Simulation summary

formula; space group; case; functional; remark; result
Ag2CdGeTeSe3; Cm; -; r2SCAN+rVV10; -; formation energy -0.29 eV per atom
Cs2TiSe2S; P-1, no. 2; -; r2SCAN+rVV10 shifted to the HSE06 gap; -; "n(589 nm) at 9° from the a axis 2.03; real part of the refractive index at 589 nm with the electric field 34° off the b axis 2.31; refractive index at 589 nm nearly normal to the ab plane 2.35"
Mg3Pd2Ag3; P-62m; -; PBEsol; -; "density of states within about 0.2 eV of the Fermi energy 0.329 states/eV per atom; Hill shear modulus 32.99 GPa; isotropic Young's modulus in the Voigt–Reuss–Hill (VRH) scheme 88.19 GPa; elastic modulus C11 145.7 GPa; elastic modulus C12 83.11 GPa; elastic modulus C13 67.19 GPa"
Au(111)/thortveitite-type Sc2Si2O7(111) stack; -; -; r2SCAN+rVV10; this method failed a lab check: a work of adhesion's change between two substrates; "work of separation W_sep 0.590 J m-2; work of adhesion (capped at twice the metal surface energy) 0.595 J m-2; wetting angle 121 degrees"
BaPt2GeSi; P4/nmm, no. 129; -; r2SCAN; -; (ρλ)_max (worst transport axis) 49.7 ×10⁻¹⁶ Ω m²
C7H7BrO; P21; -; r2SCAN+rVV10 shifted to the HSE06 gap; -; "index of refraction for b-polarized light (589 nm) 1.77; refractive index along the a axis at 589 nm 1.84; refractive index at 589 nm normal to the ab plane 1.84"
ErPdAl; Pnma; -; r2SCAN; 4f moments left out; magnetic moment 0.00 Bohr magnetons per atom
Ce4MgTi3O12; P-1; -; r2SCAN+U; -; "principal EFG component V_zz at the Mg site -0.66 ×10²¹ V/m²; Mg quadrupolar asymmetry parameter η_Q 0.20; magnitude of the Mg quadrupole coupling constant 3.17 MHz; Mg NQR frequency ν_NQR (highest line) 0.943 MHz"
(CNS3Br)(AsF6); P-1, no. 2; -; r2SCAN+rVV10; -; "convex hull distance ΔE_hull 107 meV per atom; cohesive energy of the solid 3.63 eV per atom; ρ 3.00 g/cm3"
Ba6RhPtAu2; R3, no. 146; -; r2SCAN; -; "shear modulus of elasticity 9.3 GPa; tensile modulus 24.8 GPa; Poisson ratio (ν) 0.34; ρ 6.19 g/cm3; incompressibility K 25.1 GPa; universal anisotropy 0.19"
Ti8NiAg3; P4/mmm, no. 123; -; r2SCAN; -; "C11 217 GPa; C12 55.3 GPa; C13 111 GPa; C33 154 GPa; C44 81.4 GPa; C66 39.3 GPa"
Bi6TeO12; R-3, no. 148; -; LDA; -; theoretical E_g^dir 2.464 eV
AgPtCuAl; Pmmm; -; r2SCAN; -; lowest zone-centre optic mode frequency (negative when imaginary) 84.22 1/cm
CoCr3(PO4)6; P1, no. 1; -; HSE06; -; "max abs(m) in Co atomic spheres 3.04 Bohr magnetons; max abs(m) in Cr atomic spheres 1.68 Bohr magnetons; max abs(m) in O atomic spheres 0.22 Bohr magnetons"
Fr2NiCl5; P4/mmm, no. 123; -; r2SCAN+U+rVV10; -; "mean atoms-in-molecules (AIM) basin volume for Fr 40.3 Å³; mean atoms-in-molecules (AIM) basin volume for Ni 9.4 Å³; mean atoms-in-molecules (AIM) basin volume for Cl 29.4 Å³"
delta′-NbN; P63/mmc; +3% uniaxial strain along [11-20]; optPBE-vdW; -; "density of states within about 0.2 eV of the Fermi energy 0.217 states/eV per atom; average v_F 4.410 10⁵ m/s; strain energy E_s 13.49 meV per atom; applied uniaxial stress (σ > 0 for tension) 13.34 GPa"